La$_2$P$_4$Pd$_3$Pt (P$\bar{4}$m2, tetragonal) | r2SCAN | color coordinate L* 72 | CIE 1976 a* coordinate -2 | b* value 1 | metric chroma C*$_{ab}$ 2